Y2InGaAl3N7 [No. 8]
functional: DFT-r2SCAN
volume of the conventional unit cell: 368.9 Å³
number of formula units Z: 2

Sr2Ag6In [P-3m1]
functional: DFT-PBEsol
unit cell volume: 201.2 Å³
number of formula units Z: 1

Ta2Cr [No. 139]
functional: DFT-r2SCAN
volume of the conventional unit cell (6 atoms): 94.89 Å³
volume per atom: 15.82 Å³

HfPt5Pb2 [No. 139]
functional: DFT-HSE06
volume of the unit cell: 290.5 Å³
number of atoms in the cell: 16

NiCu3 [No. 12]
functional: DFT-PBEsol
unit cell volume: 88.13 Å³
number of formula units Z: 2

InGa5AlSb7 [No. 160]
functional: DFT-r2SCAN
volume of the conventional unit cell (hexagonal axes, Z = 3): 1252 Å³

ZnGaSnBi3 [No. 5]
functional: r²SCAN+SOC
volume of the conventional unit cell: 411.8 Å³
number of atoms in the cell: 12

TiGe [No. 63]
functional: DFT-PBEsol
unit cell volume (8 atoms): 125.0 Å³

CdCl2 [No. 166]
functional: PBE+D3(BJ)
unit cell volume (hexagonal axes): 225.1 Å³
number of atoms in the cell: 9
volume per atom: 25.01 Å³

Ti7In4 [No. 166]
functional: DFT-PBEsol
unit-cell volume (hexagonal axes): 613.6 Å³
number of atoms in the cell: 33

cubic perovskite KNiF3
functional: PET-OMat-S (machine-learned potential)
conventional cell volume (Z = 1): 67.33 Å³

α-Fe2SiO4
functional: r²SCAN+U
unit cell volume: 309.7 Å³
number of formula units Z: 4

NbWAl6 [No. 123]
functional: rev-vdW-DF2
conventional cell volume (8 atoms): 124.3 Å³

TiTaSb [I4/mmm]
functional: DFT (LDA)
unit cell volume (12 atoms): 221.8 Å³

CoMo2Ni3GeSi5 [No. 99]
functional: MACE-MPA-0 (machine-learned potential)
cell volume: 150.1 Å³
number of formula units Z: 1

C4H4I2CdN2 [C2/c]
functional: rVV10
unit cell volume: 841.0 Å³
number of formula units Z: 4